Simulation summary

Calculations on Fe9Ge (C2/m) with DFT (r2SCAN) yield a volume of the unit cell (Z = 2) of 236.0 Å³. With DFT (LDA), we obtain for Ge2N2O (Cmc21) a volume of the unit cell (20 atoms) of 272.8 Å³.